First-principles data

HSE06 predicts that In2GaTe3 (P-3m1) (biaxial ε∥ = -2%, (0001) plane) has a density of states N(E) averaged over approximately EF ± 0.2 eV of 0.404 states/eV per atom. HSE06+D3 gives ZrPt2S6 (C2/m) (-1% uniaxial strain parallel to [010]) a mean atomic volume of 20.2 Å³ per atom. r2SCAN+DMFT at 600 K with a fixed double counting, paramagnetic predicts that Ti2TaFe4Ru2Ge3 (I4/mmm) (double counting: fixed, bands: r2scan, kelvin: 600) has a DMFT gap in the paramagnetic phase of 0.0 eV, a largest dynamically screened local magnetic moment along a single axis in the paramagnetic phase (DMFT) of 0.41 μ_B and a largest instantaneous local magnetic moment along one axis from DMFT of 1.65 μ_B. r2SCAN predicts that Ba4SrPa3O12 (Im-3m) has a density of states at the Fermi level with spin-orbit coupling of 0.67 per eV per atom. r2SCAN gives electron self-trapping in YMoB4 (Pbam) (remark: no self-trapped carrier was found) a polaron self-trapping energy of 0.00 eV. r2SCAN gives a neutral nickel vacancy in Y2NiPt3Si4 (P-4m2) (Ni-rich chemical potentials) a ΔEf without atomic relaxation of 1.31 eV and a total moment difference (final − initial) of 0.0 μ_B. HSE06 predicts that TlPrTe2 (R-3m) has an intrinsic Seebeck coefficient at 600 K with DOS scattering of 775 μV/K and an intrinsic Seebeck coefficient at 900 K with DOS scattering of 514 μV/K. r2SCAN predicts that Ba3AgSbO6 (R-3c) has a mean Bader atomic volume of silver of 20.5 Å³, a mean Bader atomic volume of barium of 23.7 Å³, a mean Bader atomic volume of antimony of 9.0 Å³ and a mean Bader atomic volume of oxygen of 14.1 Å³.